We ran sX-LDA on Bi2Se2S (space group R3m) and found that its theoretical min. direct gap is 0.715 eV and its reciprocal of the direction-averaged inverse hole effective mass is 0.290 m₀.

When KLu2NbO6 (space group R3) is calculated with HSE06 hybrid DFT, the theoretical min. direct gap is 5.222 eV.

We ran PBE0 on LiHg2BSe4 (space group I-4) (+3% biaxial strain in the (001) plane) and found that its theoretical min. direct gap is 1.986 eV, its strain energy per atom is 8.698 meV atom⁻¹ and its average in-plane normal stress (+ tensile, − compressive) is 1.951 GPa.

When Li3N (space group P6/mmm) (+2.4% biaxial strain in the (0001) plane) is calculated with GGA-PBEsol, the theoretical min. direct gap is 1.248 eV.

When the (010) KNO2 surface (space group P2_1/c, #14) (film thickness 9.5 Å) is calculated with HSEsol, the theoretical min. direct gap is 4.296 eV.

When SnGe2C3Si2 (space group P1, #1) (+2.4% equibiaxial strain in (001), other strain components zero) is calculated with r2SCAN0, the theoretical min. direct gap is 1.297 eV.